Calculated properties

1. K2CuAuCl2Br4 (space group I4/mmm): GGA-PBEsol unit cell volume 567.3 Å³, number of formula units Z 2
2. silver aluminum telluride (space group R-3m): GGA-PBE unit cell volume (hexagonal axes, Z = 3) 300.6 Å³
3. ZrGe2O6 (space group P-31m): r²SCAN unit cell volume 94.05 Å³, number of formula units Z 1, volume per atom 10.45 Å³
4. CH2O2·HF (space group Pnma): r2SCAN+rVV10 unit cell volume (28 atoms) 247.2 Å³, volume per atom 8.830 Å³
5. Al4NP2As (space group Pmm2): AM05 unit cell volume (Z = 1) 142.7 Å³
6. In3Ga2Al2P7 (space group I-4m2): GFN1-xTB (tight binding) unit cell volume 660.5 Å³, number of atoms in the cell 28, volume per atom 23.59 Å³
7. orthorhombic zinc germanium nitride: HSE unit cell volume (Z = 4) 181.8 Å³
8. Ca3SbBr2Cl (space group P4/mmm): GGA-PBEsol unit cell volume 214.1 Å³, number of atoms in the cell 7
9. Li2GeTeO6 (space group R3): r2SCANh unit cell volume (hexagonal axes, 30 atoms) 308.4 Å³, volume per atom 10.28 Å³
10. CsFeS2 (space group Immm): r2SCAN+rVV10 unit cell volume (16 atoms) 453.1 Å³
11. CuAu-ordered Ga0.5Al0.5N: GGA-PBE unit cell volume 44.88 Å³, number of atoms in the cell 4, volume per atom 11.22 Å³
12. potassium hexaiodotellurate (space group R-3): r2SCAN+rVV10 unit cell volume (hexagonal axes) 1129 Å³, number of atoms in the cell 27
13. hexagonal sodium antimonide (space group P63/mmc): MS2 unit cell volume (Z = 2) 228.0 Å³, volume per atom 28.50 Å³
14. TaRu5 (space group Cmmm): HSE unit cell volume (12 atoms) 168.7 Å³
15. CaVO3 (space group P-1): r2SCAN+U unit cell volume (10 atoms) 119.0 Å³
16. RhGe32Si31 (space group P-43m): r²SCAN unit cell volume (Z = 1) 1363 Å³
17. Ti5NbAl2C4 (space group P3m1): HSE unit cell volume (12 atoms) 151.3 Å³
18. Sn4SiC3 (space group P3m1): GGA-PBE unit cell volume 148.9 Å³, number of atoms in the cell 8, volume per atom 18.61 Å³
19. Ca2ThS4 (space group Cmmm): GGA-PBEsol unit cell volume (14 atoms) 371.9 Å³, volume per atom 26.56 Å³
20. Pd2NbAl (space group Fm-3m): r²SCAN unit cell volume 251.0 Å³, number of formula units Z 4
21. TiNbN2 (space group P4/mmm): GGA-PBEsol unit cell volume 39.78 Å³, number of atoms in the cell 4, volume per atom 9.946 Å³
22. cubic potassium zinc fluoride: PBE+D3 unit cell volume 68.70 Å³, number of atoms in the cell 5
23. TaNi6Zn (space group P-6m2): PET-OMat-S (machine-learned potential) unit cell volume (8 atoms) 94.78 Å³
24. Cr3MnGa2 (space group P4mm): r²SCAN unit cell volume 83.64 Å³, number of formula units Z 1